Simulation summary

Task: estimate the r²SCAN result for F$_{\mathrm{C}}$–As$_{\mathrm{Si}}$ in 4H-SiC (P6$_3$mc) (remark: at or just beyond a band edge in HSE06).
Answer: (2+/3+) defect level above the top of the valence band -0.44 eV and acceptor ionization energy (-/0) 2.75 eV

Q: What does BLYP give for tetragonal Ta$_2$CrIr (P4/mmm)?
A: The lowest ω$_{opt}$(Γ) (< 0 if imaginary) is 98.02 cm-1.

Task: estimate the PBEsol result for a tetragonal Zr$_2$Ni$_2$Sb(101) slab (P4/mbm) (9.6 Å thick film).
Answer: electron work function 3.56 eV

Task: estimate the r²SCAN result for orthorhombic Tb$_3$Ga$_5$ (Pnma).
Answer: per-atom electron population of the occupied Tb(5d) states 2.2, normalized first moment of the occupied Tb 5d projected density of states about E$_F$ -1.95 eV, per-atom electron population of the occupied Ga(4s) states 1.1, normalized first moment of the occupied Ga 4s projected density of states about E$_F$ -6.14 eV, per-atom electron population of the occupied Ga(4p) states 2.1 and normalized first moment of the occupied Ga 4p projected density of states about E$_F$ -2.56 eV

Task: estimate the r²SCAN result for Ti2PdCuGa2 (P-6m2).
Answer: electric field gradient V$_{zz}$ at Ti -5.73 ×10²¹ V/m², electric field gradient asymmetry η at the titanium nucleus 0.00, Ti NQCC (absolute value) 34.2 MHz, highest nuclear quadrupole resonance frequency of titanium 7.33 MHz, electric field gradient V$_{zz}$ at Pd 7.58 ×10²¹ V/m² and electric field gradient asymmetry η at the palladium nucleus 0.00

Task: estimate the r²SCAN result for orthorhombic MnFeAl$_2$ (Pmm2).
Answer: electric field gradient V$_{zz}$ at Mn 2.04 ×10²¹ V/m², electric field gradient asymmetry η at the manganese nucleus 0.94, Mn NQCC (absolute value) 16.3 MHz, highest nuclear quadrupole resonance frequency of manganese 4.35 MHz, electric field gradient V$_{zz}$ at Fe -3.40 ×10²¹ V/m² and electric field gradient asymmetry η at the iron nucleus 0.48

Task: estimate the r2SCAN+rVV10 with HSE06 band edges result for the cubic K$_2$SnCl$_6$(110)/tetragonal BaTiO$_3$(110) interface.
Answer: hole barrier from K$_2$SnCl$_6$ into BaTiO$_3$ -1.70 eV and electron barrier from BaTiO$_3$ into K$_2$SnCl$_6$ -1.29 eV

Q: What does PBEsol give for Cd2HgSe2Te (P3m1)?
A: The shear modulus (VRH average) is 14.01 GPa, the E$_{Hill}$ is 38.30 GPa, the second-order elastic constant C$_{11}$ is 71.28 GPa, the second-order elastic constant C$_{12}$ is 39.16 GPa, the second-order elastic constant C$_{13}$ is 33.57 GPa and the second-order elastic constant C$_{33}$ is 74.80 GPa.

Task: estimate the r2SCAN+U+rVV10 shifted to the HSE06 gap result for trigonal RbNaFe$_2$I$_8$ (P$\bar{3}$).
Answer: long-wavelength refractive index 2.09, electronic part of the relative permittivity (ε$_{el}$) 4.38, real refractive index (589 nm) 2.38, birefringence Δn at long wavelengths 0.015, birefringence at 589 nm 0.018 and direct optical absorption onset E$_{onset}$ at 1 μm⁻¹ 2.40 eV

Q: What does r2SCAN+rVV10 give for cubic CsK$_2$As (Fm$\bar{3}$m)?
A: The electron band mass is 0.20 mₑ.

Task: estimate the r2SCAN, from the elastic constants result for tetragonal LaRh$_2$P$_2$ (P4/nmm).
Answer: polycrystalline longitudinal sound velocity 5.72 km s⁻¹, v$_t$ (polycrystal) 3.05 km s⁻¹ and θ$_D$ from the elastic constants C$_{ij}$ 394 K

Task: estimate the r²SCAN result for orthorhombic RbNbTeO$_6$ (Imma).
Answer: band gap pressure coefficient 48.8 meV/GPa, calculated ∂E$_g$/∂(ln V) -6.05 eV, calculated volume deformation potential of the minimum direct band gap -6.15 eV and bulk modulus B 124 GPa

Task: estimate the r²SCAN result for an orthorhombic Ho$_2$CuGe$_6$(011) slab (Amm2) (top layer a half layer of Ge, then Ge and Ge and, on the other side, top layer a half layer of Ge, then Ho, Ge and Ge).
Answer: average surface energy of the two slab faces 0.93 J/m^2 and average tensile surface stress (τ$_{11}$ + τ$_{22}$)/2 1.1 N/m

Task: estimate the r2SCAN+rVV10 result for a Mo(110) coating on ZrO$_2$(210) (polar orthorhombic hafnia structure) (remark: this method failed a lab check: a work of adhesion's change between two substrates).
Answer: work of separation W$_{sep}$ 1.72 J/m^2, W$_{ad}$ (capped at 2γ_metal) 1.72 J/m^2 and equilibrium wetting angle θ$_{eq}$ 119 degrees

Task: estimate the HSE06+BSE result for rhombohedral NaCdF$_3$ (R3c) (under uniaxial strain of +2% in the [11$\bar{2}$0] direction).
Answer: exciton binding energy (lowest direct state) 1.224 eV, reflectance at 589 nm 4.803 % and real refractive index (589 nm) 1.561

Task: estimate the r²SCAN result for triclinic Hf$_3$Ni$_7$ (P$\bar{1}$).
Answer: magnetization M 0.00 μ_B/atom

Q: What does r2SCAN+rVV10 give for a tetragonal Tl$_2$CdGeTe$_4$(100) slab (I$\bar{4}$2m)?
A: The surface energy is 0.32 J/m^2.

Q: What does r²SCAN give for monoclinic Zr$_3$Ti$_2$Co$_4$ (C2/m)?
A: The formation energy from the elements is -0.16 eV atom⁻¹.

Task: estimate the r²SCAN result for triclinic Cs$_3$BiO$_4$ (P$\bar{1}$).
Answer: mean Cs Bader volume 34.8 Å³, mean Bi Bader volume 16.2 Å³ and mean O Bader volume 17.9 Å³

Task: estimate the PBEsol+DMFT result for rhombohedral CrAs$_2$Se$_6$ (R3).
Answer: largest paramagnetic-state d-shell local moment at long times 2.911 μ_B and maximum instantaneous local moment of a d shell 3.208 μ_B

Q: What does HSE06 give for cubic PtPdSi (F$\bar{4}$3m)?
A: The lowest ω$_{opt}$(Γ) (< 0 if imaginary) is 179.8 cm-1.

Q: What does r²SCAN give for orthorhombic Ta$_2$NbRu$_3$ (Pmma)?
A: The C$_{11}$ is 389 GPa, the C$_{12}$ is 164 GPa, the C$_{13}$ is 226 GPa, the C$_{22}$ is 431 GPa, the C$_{23}$ is 191 GPa and the C$_{33}$ is 381 GPa.

Task: estimate the HSE06 with r2SCAN's spin-orbit shift result for a vertical MgAl$_2$S$_4$/Mo$_x$W$_{1-x}$S$_2$ (x = 0.5) heterostructure of monolayers.
Answer: calculated band gap of Mo$_{0.5}$W$_{0.5}$S$_2$ 2.051 eV and calculated band gap of MgAl$_2$S$_4$ 3.018 eV

Task: estimate the r²SCAN result for hexagonal SrLiBi (P$\bar{6}$m2).
Answer: lowest ω$_{opt}$(Γ) (< 0 if imaginary) 76.29 cm-1